Calculated properties

Calculations on ReFePd (space group P3m1) with DFT-PBEsol (remark: not the ground state; doubtful) yield a unit-cell volume of 39.51 Å³ and a number of atoms in the cell of 3.
Calculations on K2BrI (space group P4/mmm) with DFT-r2SCAN yield a unit-cell volume (4 atoms) of 162.4 Å³.